Simulation summary

r2SCAN meta-GGA run on Pd3In7 [Im-3m, no. 229] finished: phonon free energy at 50 K = 19 meV atom⁻¹, phonon free energy at 100 K = 12 meV atom⁻¹, phonon free energy at 200 K = -16 meV atom⁻¹, phonon free energy at 298 K = -56 meV atom⁻¹, phonon free energy at 600 K = -223 meV atom⁻¹, phonon free energy at 1000 K = -505 meV atom⁻¹
GGA-PBEsol run on ilmenite-type ZnSnO3 [R-3], +3% biaxial strain in the (0001) plane, other dimensions held (remark: doubtful) finished: total (electronic + ionic) dielectric constant = 19.6